## rubidium hexafluoroplumbate(IV) (Rb2PbF6) (space group P-3m1)
r2SCAN meta-GGA results
mean Bader basin volume (Rb): 24.8 Å³
mean Bader basin volume (Pb): 12.9 Å³
mean Bader basin volume (F): 15.8 Å³